Simulation summary

r2SCAN with spin–orbit coupling predicts that lanthanum chromium ruthenium phosphide (LaCrRuP2) (space group I-4m2) has a magnetocrystalline anisotropy K of 1.05 MJ/m³ and a magnetocrystalline anisotropy energy of 0.58 meV per magnetic atom.

r2SCAN with spin–orbit coupling gives C2H6MnO6P2 (space group P-1) a magnetocrystalline anisotropy K of 0.036 MJ/m³, a magnetocrystalline anisotropy energy of 0.036 meV per magnetic atom and a net spin magnetization of 0.36 T.

r2SCAN with spin–orbit coupling gives intermetallic Ni15Zn4Sn (space group P4/mmm) a magnetocrystalline anisotropy K of 0.20 MJ/m³, a magnetocrystalline anisotropy energy of 0.020 meV per magnetic atom, an anisotropy field B_a of 1.6 T, a magnetic hardness parameter √(K/(μ₀M_s²)) of 1.55, a theoretical (BH)_max of 21 kJ/m³ and a net spin magnetization of 0.32 T.

r2SCAN with spin–orbit coupling gives Ru2FeGa (space group Fm-3m) a magnetocrystalline anisotropy K of 3.82 MJ/m³ and a magnetocrystalline anisotropy energy of 1.3 meV per magnetic atom.

r2SCAN with spin–orbit coupling predicts that intermetallic Nb3V (space group Fm-3m) has a magnetocrystalline anisotropy K of -0.086 MJ/m³ and a magnetocrystalline anisotropy energy of -0.037 meV per magnetic atom.

r2SCAN with spin–orbit coupling gives Co2RuIr9 (space group P4/mmm) a magnetocrystalline anisotropy K of 0.95 MJ/m³ and a magnetocrystalline anisotropy energy of 0.49 meV per magnetic atom.

r2SCAN with spin–orbit coupling predicts that C14 NbCo2 has a magnetocrystalline anisotropy K of 3.06 MJ/m³, a magnetocrystalline anisotropy energy of 0.38 meV per magnetic atom, an anisotropy field B_a of 6.8 T, a magnetic hardness parameter √(K/(μ₀M_s²)) of 1.73, a theoretical (BH)_max of 256 kJ/m³ and a net spin magnetization of 1.14 T.

r2SCAN with spin–orbit coupling gives strontium manganese zirconium oxide (Sr2MnZrO6) (space group Fm-3m) a magnetocrystalline anisotropy K of -0.015 MJ/m³ and a magnetocrystalline anisotropy energy of -0.012 meV per magnetic atom.